Computed values

Bi2CoMnO6 (C2/c); r2SCAN+U; magnetic moment: 0.60 μB/atom
La2Co2Ag (Cmmm); r2SCAN; magnetic moment: 0.00 μB/atom
Ni; r2SCAN; magnetic moment: 0.72 μB/atom; vs experiment: saturation moment per atom 0.606 μB (extrapolated to 0 K)
Ba3(O2)7 (Cmmm); PBEsol (remark: the magnetic order is undecided); magnetic moment: 0.00 μB/atom